Calculated properties

FePtO4 (#65) by r2SCAN+U → mean Bader charge (Fe) 1.98 e, mean Bader charge (Pt) 1.86 e, mean Bader charge (O) -0.96 e
Na4Co7(PO4)6 (Cm) by r2SCAN+U → mean Bader charge (Na) 0.91 e, mean Bader charge (Co) 1.46 e, mean Bader charge (P) 3.86 e, mean Bader charge (O) -1.54 e
La2Pd6Zn (#164) by r2SCAN → mean Bader charge (La) 1.57 e, mean Bader charge (Pd) -0.57 e, mean Bader charge (Zn) 0.27 e
CaMg2Pd3 (#123) by r2SCAN → mean Bader charge (Ca) 1.30 e, mean Bader charge (Mg) 1.58 e, mean Bader charge (Pd) -1.49 e
CsScGeBr6 (#149) by r2SCAN+rVV10 → mean Bader charge (Cs) 0.88 e, mean Bader charge (Sc) 1.92 e, mean Bader charge (Ge) 1.04 e, mean Bader charge (Br) -0.64 e
CaPt2Au4 (I4/mmm) by r2SCAN → mean Bader charge (Ca) 1.50 e, mean Bader charge (Pt) -0.21 e, mean Bader charge (Au) -0.27 e
UAuGa (#194) by r2SCAN → mean Bader charge (U) 1.17 e, mean Bader charge (Au) -1.15 e, mean Bader charge (Ga) -0.02 e
FeNi6As (#123) by r2SCAN → mean Bader charge (Fe) 0.55 e, mean Bader charge (Ni) -0.05 e, mean Bader charge (As) -0.24 e